{"formula": "hexagonal ScAuAl", "sg": "P-62c, #190", "xc": "r2SCAN+D3(BJ)-ATM", "unit cell volume (18 atoms) [Å³]": 328.5}